Formula; Symmetry; Case; Theory; Remark; Result; experimental value
zinc telluride; -; Cl–Cl complex (Cl_Te–Cl_Te); r2SCAN; -; metastable (2+/+) CTL above the VBM 1.23 eV; -
Fe5O8; C2/m, monoclinic; (1 0 0)-oriented surface, top layer Fe, then 2 O; r2SCAN; -; surface energy γ 1.0 J m-2; -
clinopyroxene CaMnSi2O6; -; -; r²SCAN+U; -; "calculated density 3.55 g/cc; ΔE vs. competing phases 0 meV/atom"; density = 3.6 g/cm³ (johannsenite)
half-Heusler TaRuSb; -; Sn dopant on a Sb site (Sn_Sb), at the allowed chemical potentials that minimize its formation energy; r²SCAN with HSE06 band edges; -; defect formation energy E^f for a mid-gap Fermi level 0.17 eV; -
Cs4CdSc2Cl12; R-3m, rhombohedral; -; DD-r²SCANH; -; calculated minimum vertical band gap 6.728 eV; -
Sr3Zn2Ge3; Cmcm, orthorhombic; -; r2SCAN; -; "real part of the dielectric function at 633 nm 12; imaginary part of the relative permittivity at 633 nm 24"; -
MgCoIn; Pmmm, orthorhombic; -; r2SCAN; -; "plasmonic quality factor −ε_1/ε_2 at 633 nm 0.19; absorptance averaged over the solar spectrum in the opaque limit 42 %; T_lum (film thickness 10 nm) 25 %; hyperbolic bandwidth 0.00 eV; mean ε2 over 800–2500 nm (interband only, no Drude term) 31"; -
Ag2CuAsO4; P1; -; r2SCAN; -; volume 13 A^3/atom; -
ScTaIr2Sb2; Pmn21; holes; r²SCAN + spin-orbit coupling; The undoped crystal's own electrons and holes change the coefficient by 10 μV/K or more up to 10¹⁹ per cm³ at 900 K, and the second set's often at heavier doping and lower temperature too. Those values hang on the gap, and on giving electrons and holes the same relaxation time. HSE06 gives these bands a gap of 1.12 eV; "thermoelectric power (TEP) at 900 K with doping of 1e+18 per cubic centimetre 176 uV/K; thermoelectric power (TEP) at 900 K with doping of 1e+19 per cubic centimetre 412 uV/K; thermoelectric power (TEP) at 900 K with doping of 1e+20 per cubic centimetre 238 uV/K; thermoelectric power (TEP) at 900 K with doping of 1e+21 per cubic centimetre 94 uV/K"; -
SrAg2SiSSe3; P1, triclinic; -; HSE06; -; heat of formation -0.9 eV per atom; -
PbFCl-type neodymium oxide chloride; -; O antisite on the Cl site (O_Cl); r²SCAN with HSE06 band edges; -; "E_ZPL (electron capture, initial charge 0) 3.63 eV; structural relaxation energy after a defect of charge 0 captures an electron 1.27 eV; average phonon energy for electron capture in charge state 0 37 meV; HR factor S, lower limit (e⁻ capture, charge state 0) 34.2; luminescence band maximum for radiative capture of an electron by the defect with charge 0 2.36 eV"; -
HfCuGa; P-62m, hexagonal; -; AM05; -; DOS near E_F (about ±0.2 eV) 0.292 states/eV per atom; -
Sr5P8; C2/m, monoclinic; -; r²SCAN+rVV10; -; "rms vibrational amplitude of strontium along a single axis at T = 0 K 0.045 Å; rms vibrational amplitude of phosphorus along a single axis at T = 0 K 0.051 Å"; -
GeSiTe3; P-31m, trigonal; -; r2SCAN; -; volume 30 A^3/atom; -
SrGaSi; I4_1md, tetragonal; Na dopant on a Sr site (Na_Sr), site fraction 1/10; rev-vdW-DF2; -; DOS near E_F (about ±0.4 eV) 0.442 states/eV per atom; -
Fr2AgSbI6; Fm-3m, cubic; -; r²SCAN+rVV10 shifted to the HSE06 gap; -; "long-wavelength refractive index 2.63; ε_∞ 6.92; refractive index at 589 nm 3.74; optical absorption edge at 1 μm⁻¹ (direct transitions only) 2.01 eV; calculated offset of the absorption onset above the band gap 1.15 eV; optical absorption edge at 10 μm⁻¹ (direct transitions only) 2.01 eV"; -
GeAs2O5; Pnma; -; HSE06; -; calculated energy gap 2.9 eV; -
C15H18N2O4; P-1; -; r²SCAN+rVV10; -; volume 9 A^3/atom; -
Ca4Mg3H14; P-62m; -; r2SCAN; -; highest LO frequency of the IR-active modes 1540 1/cm; -
Sc6CoAl2; P-62m, hexagonal; -; r2SCAN; -; "rigidity modulus 38.8 GPa; Young's modulus E 99.1 GPa; Poisson ratio 0.28; calculated density 3.37 g/cc; bulk modulus 73.7 GPa; elastic anisotropy (universal index) 0.39"; -
Pd6Au5Ga; Immm, orthorhombic; -; r2SCAN; -; "bare conduction-electron plasma energy E_p 5.51 eV; plasmonic quality factor −ε_1/ε_2 at 633 nm 0.48; absorptance averaged over the solar spectrum in the opaque limit 36 %; T_lum (film thickness 10 nm) 27 %; hyperbolic bandwidth 0.00 eV; mean ε2 over 800–2500 nm (interband only, no Drude term) 31"; -
germanium disulphide; I-42d, tetragonal; at T = 300 K; r2SCAN; -; "κ_ph 7.4 W/m·K; lattice thermal conductivity without isotope scattering 7.6 W/m·K; κ_ph with boundary scattering for 100 nm grains 4.8 W/m·K; phonon thermal diffusivity 4.9 mm²/s; volumetric heat capacity at constant volume 1.50 MJ/(m³ K); heat-capacity-weighted relative anharmonic linewidth (% of phonon frequency) 0.63"; -
a-Ge31Te37Se32; -; -; r²SCAN+rVV10; a learned potential made the glass; "mass density (ρ) 4.905 g/cc; elastic modulus 18.877 GPa; ⟨CN⟩ 2.630; mean nearest-neighbour bond distance 2.527 Å; formation energy per atom (E_form) -0.066 eV per atom"; -
Mg4MnTaN6; C2, monoclinic; -; r2SCAN; -; "rigidity modulus 130 GPa; Young's modulus E 317 GPa"; -